Computed values

Task: estimate the r2SCAN result for BeMgSe2 in Pna21.
Answer: magnetic moment 0.00 μB/formula unit

Q: What does HSE06 give for As16Ge7InTlZn7 in P1?
A: The net moment is 0.00 μB/formula unit.

Q: What does r2SCAN give for lanthanum yttriate (LaYO3) in R-3?
A: The net magnetic moment per formula unit is 0.00 μB.

Q: What does HSE06 give for MnPt4Cd3 in Pmmm (remark: another spin order may be lower)?
A: The net moment is 4.83 μB per formula unit.

Q: What does r²SCAN+U give for Ca7Co6Fe2O24Sr in Amm2?
A: The magnetic moment per formula unit is 18.0 μB.

Q: What does r²SCAN+D4 give for Hf(OH)N in Pnma?
A: The total magnetic moment is 0.00 μB/formula unit.

Task: estimate the r2SCAN result for Na6TeO6 in R-3.
Answer: total spin moment 0.00 μB/formula unit

Q: What does r²SCAN+D4 give for BrF8N in Cmc21?
A: The magnetic moment is 0.00 μB per formula unit.